MACE-MPA-0 (machine-learned potential) gives Ag5Al6 [Immm] (remark: doubtful: it relaxed to a cell whose proportions differ from the given one's by over 8%) a volume of the unit cell of 382.7 Å³, a number of formula units Z of 2 and a volume per atom of 17.40 Å³. r2SCAN predicts that Co3Pt [Pmm2] has a volume of the unit cell (4 atoms) of 48.32 Å³ and a volume per atom of 12.08 Å³. HISS predicts that Mg3Hg5S6Se2 [P3m1] has a volume of the unit cell (16 atoms) of 403.2 Å³ and a volume per atom of 25.20 Å³. r2SCAN predicts that praseodymium oxide (Pr<sub>2</sub>O<sub>3</sub>) [P6<sub>3</sub>/mmc, #194] has a volume of the unit cell of 163.4 Å³, a number of atoms in the cell of 10 and a volume per atom of 16.34 Å³. HSE06 gives RbNiBr3 [P63/mmc] (remark: not the ground state) a volume of the unit cell (10 atoms) of 304.0 Å³. r2SCAN gives HfSn2O6 [P-31m] a volume of the unit cell (9 atoms) of 108.5 Å³. LDA gives barium tin germanide (BaSnGe<sub>2</sub>) [Cmcm, #63] a volume of the unit cell of 411.6 Å³, a number of formula units Z of 4 and a volume per atom of 25.73 Å³. mBEEF predicts that intermetallic FeNiAl<sub>2</sub> [P4/mmm, #123] has a volume of the unit cell of 45.84 Å³ and a number of atoms in the cell of 4. r2SCAN gives CaYSe2F [P4/nmm] a volume of the unit cell (Z = 2) of 227.8 Å³. PBEsol predicts that Sr4Mg4SnPb3 [Pm] has a volume of the unit cell (Z = 1) of 354.3 Å³. r2SCAN gives BaAs2Bi [C2/m] a volume of the unit cell (16 atoms) of 509.9 Å³. r2SCAN predicts that Sr2IrAu3Ge4 [P-4m2] has a volume of the unit cell of 208.1 Å³ and a number of formula units Z of 1. PBEsol predicts that hafnium oxide (HfO<sub>2</sub>) [P4<sub>2</sub>/nmc, #137] has a volume of the unit cell of 65.37 Å³ and a number of atoms in the cell of 6. r2SCAN predicts that La3SnSe3 [C2] has a volume of the unit cell of 799.1 Å³ and a number of atoms in the cell of 28. PET-OMat-S (machine-learned potential) predicts that Nb5Cu [P4/mmm] has a volume of the unit cell (6 atoms) of 104.0 Å³. r2SCAN predicts that MnNiCuZn [F-43m] has a volume of the unit cell of 196.8 Å³ and a number of formula units Z of 4.